formula & space group & method & average energy of the polar longitudinal-optic modes [meV] \\
\hline
calcium aluminum pentahydride & P2₁/c, No. 14 & r²SCAN & 112 \\